a switching path (energies and Berry phases in r2SCAN+rVV10) predicts that Cu3Cd6In3Sn2S14 (P1, triclinic) has an intrinsic ferroelectric switching field E_sw of 31.3 MV/cm.